DFT results

compound & symmetry & system & method & remark & result \\
\hline
monoclinic zirconium oxide & - & vacancy–germanium complex (V$_\text{O}$–Ge$_\text{Zr}$) & PBE0 & - & (+2/0) CTL above the VBM 3.44 eV; (0/-1) CTL above the VBM 4.56 eV; (-1/-2) CTL above the VBM 4.97 eV \\
Ag$_{2}$BeSiSe$_{4}$ & No. 82 & silicon-site aluminum & r2SCAN with HSE06 band edges & - & (0/-1) CTL above the VBM 0.18 eV; (0/-1) CTL below the CBM 2.26 eV \\
Cu$_{2}$ZnGeSe$_{2}$S$_{2}$ & No. 31 & germanium-site aluminum & r2SCAN with HSE06 band edges & - & (0/-1) CTL above the VBM 0.06 eV; (0/-1) CTL below the CBM 1.40 eV \\
4H-carborundum & - & scandium–beryllium complex (Sc$_\text{Si}$–Be$_\text{Si}$) & HSE06 & Be_Si–Sc_Si(+1) can rearrange into a lower defect; Be_Si–Sc_Si can rearrange into a lower defect & (+1/0) CTL above the VBM 0.39 eV; (+1/0) CTL below the CBM 2.75 eV \\
CuAu-type InGaAs$_{2}$ & - & vacancy–beryllium complex (V$_\text{In}$–Be$_\text{Ga}$), long-range-ordered alloy & HSE06 & Be_Ga–v_In(-3) can rearrange into a lower defect; Be_Ga–v_In can rearrange into a lower defect; at or just beyond a band edge in HSE06 & (-2/-3) CTL above the VBM 0.63 eV; (-2/-3) CTL below the CBM 0.00 eV \\
OsSbSe & P21/c & I on Se's site & DD-RSH-CAM & - & (+1/0) CTL above the VBM 1.04 eV; (+1/0) CTL below the CBM 0.59 eV; (0/-1) CTL above the VBM 1.09 eV; (0/-1) CTL below the CBM 0.53 eV \\
aluminium thiophosphate & No. 112 & vacancy on the sulfur sublattice & HSE06 & - & (+1/0) CTL above the VBM 0.75 eV; (+1/0) CTL below the CBM 2.97 eV; (0/-2) CTL above the VBM 2.68 eV; (0/-2) CTL below the CBM 1.04 eV \\
Al2SbAs & I-42d & Mg on Al's site & r2SCAN+rVV10 with HSE06 band edges & - & (0/-1) CTL above the VBM 0.04 eV; (0/-1) CTL below the CBM 1.79 eV \\
Th$_{2}$S$_{5}$ & No. 60 & sulfur-site bromine, multiplicity 4, Wyckoff letter c, fractional position 0, 0.75, 0.25 & r2SCAN with HSE06 band edges & - & (+1/-1) CTL above the VBM 2.19 eV; (+1/-1) CTL below the CBM 0.55 eV \\
Ag$_{2}$CdSiTe$_{4}$ & No. 121 & cadmium-site cobalt & HSE06 & - & (0/-1) CTL above the VBM 1.03 eV; (0/-1) CTL below the CBM 0.08 eV \\
wolframite InTaO4 & P2/c & Ta on In's site & HSE06 & - & (+2/+1) CTL above the VBM 4.41 eV; (+2/+1) CTL below the CBM 0.89 eV; (+1/0) CTL above the VBM 4.96 eV; (+1/0) CTL below the CBM 0.34 eV \\
chalcopyrite copper thiogallate & - & sulfur-on-gallium antisite defect & HSE06 & - & (0/-1) CTL above the VBM 0.71 eV; (0/-1) CTL below the CBM 1.44 eV; (-1/-2) CTL above the VBM 1.75 eV; (-1/-2) CTL below the CBM 0.40 eV; (-2/-3) CTL above the VBM 1.92 eV; (-2/-3) CTL below the CBM 0.22 eV \\